Zr2Rh2Ag intermetallic (space group #127) / PBEsol+DMFT / electronic specific heat coefficient: 8.495 mJ/(mol K²)